First-principles data

beta-AlCo was studied in DFT-LDA, where its cell volume V equals 21.92 Å³ and its number of formula units Z equals 1.
Within r²SCAN, TiHf3C4 (P4/mmm) is found to have a unit-cell volume (8 atoms) of 95.74 Å³.
KCdAu3C6N6 (C2) was studied in r²SCAN, where its unit-cell volume (34 atoms) equals 671.5 Å³.
Within r²SCAN, VNbSi4 (P2) is found to have a unit cell volume (18 atoms) of 244.8 Å³ and a volume per atom of 13.60 Å³.
Al (I4/mmm) was studied in GGA-PBEsol, where its unit cell volume equals 32.44 Å³ and its number of atoms in the cell equals 2.
Within PBE+rVV10L, B2NSb (P-6m2) is found to have a unit cell volume of 62.44 Å³ and a number of formula units Z of 1.
Within PET-OMat-S (machine-learned potential), Au3Ag2BiIn2 (Fmmm) is found to have a volume of the conventional unit cell of 1352 Å³ and a number of atoms in the cell of 64.
Within LDA+U, WMoPb2O8 (I-4) is found to have a unit cell volume (24 atoms) of 340.1 Å³ and a volume per atom of 14.17 Å³.
TaRuN2 (P-6m2) was studied in GGA-PBE, where its unit-cell volume equals 43.06 Å³ and its number of atoms in the cell equals 4.
Within HSE, NbRb3SeTe3 (R3m) is found to have a unit cell volume (hexagonal axes) of 1028 Å³, a number of formula units Z of 3 and a volume per atom of 42.85 Å³.
AlB3N4 (R3m) was studied in PBE+D3, where its conventional cell volume (hexagonal axes) equals 168.4 Å³ and its number of atoms in the cell equals 24.
Mo2KS4 (P2) was studied in r²SCAN, where its cell volume (28 atoms) equals 606.5 Å³.
AuRuIr2Ca2 (C2/m) was studied in r2SCAN+rVV10, where its volume of the conventional unit cell (12 atoms) equals 217.8 Å³ and its volume per atom equals 18.15 Å³.
Within HISS, ZnAu2Pd2 (I4/mmm) is found to have a cell volume of 156.0 Å³, a number of formula units Z of 2 and a volume per atom of 15.60 Å³.
Zn3Au2La (P6/mmm) was studied in SOGGA, where its volume of the unit cell (Z = 1) equals 110.5 Å³ and its volume per atom equals 18.42 Å³.
Within LAK, rosiaite-type PbSb2O6 is found to have a volume of the conventional unit cell (9 atoms) of 134.8 Å³.
Li2GeS3 (Cc) was studied in PET-OMat-S+D3(BJ) (machine-learned potential), where its unit cell volume equals 468.5 Å³ and its number of atoms in the cell equals 24.
Within CHGNet 0.3.0 (machine-learned potential), trigonal Cr2NaK3O8 is found to have a cell volume V of 238.7 Å³ and a number of formula units Z of 1.
AgBTe2 (C2/m) was studied in r²SCAN, where its unit cell volume equals 398.5 Å³ and its number of formula units Z equals 4.
Within r2SCAN+rVV10, Al4PAs3 (Amm2) is found to have a conventional cell volume of 354.0 Å³ and a number of formula units Z of 2.
Within r²SCAN, Pd2ThGe2 (I4/mmm) is found to have a cell volume (Z = 2) of 189.4 Å³.
RhSrSb (Pnma) was studied in r²SCAN, where its cell volume V equals 285.2 Å³ and its number of formula units Z equals 4.
Within rev-vdW-DF2, SnZnSe2 (P3m1) is found to have a unit cell volume of 223.4 Å³, a number of formula units Z of 2 and a volume per atom of 27.92 Å³.
GaCo4Fe3 (P4/mmm) was studied in r²SCAN, where its unit cell volume (8 atoms) equals 91.88 Å³.
Al2Cs2SO3 (R-3m) was studied in DFT-LDA, where its volume of the unit cell (hexagonal axes, Z = 3) equals 471.4 Å³.
Ta5VIrSb (Pmm2) was studied in GGA-PBEsol, where its unit cell volume equals 135.1 Å³ and its number of formula units Z equals 1.
HfVGe (P4/nmm) was studied in PET-OMat-S (machine-learned potential), where its conventional cell volume equals 99.86 Å³, its number of atoms in the cell equals 6 and its volume per atom equals 16.64 Å³.
Within r²SCAN, Ti4C3N (Pm-3m) is found to have a unit cell volume of 79.57 Å³, a number of formula units Z of 1 and a volume per atom of 9.946 Å³.
Sc2CSe (R-3m) was studied in r2SCAN+rVV10, where its volume of the unit cell (hexagonal axes) equals 194.4 Å³, its number of atoms in the cell equals 12 and its volume per atom equals 16.20 Å³.
ZrTe2I2 (C2/m) was studied in r2SCAN+rVV10, where its conventional cell volume (20 atoms) equals 701.6 Å³ and its volume per atom equals 35.08 Å³.
Cd2Pd3Na3 (P-62m) was studied in r²SCAN, where its unit cell volume (Z = 1) equals 155.9 Å³ and its volume per atom equals 19.49 Å³.
chalcopyrite InCuS2 (I-42d) was studied in r²SCAN, where its cell volume (16 atoms) equals 339.2 Å³.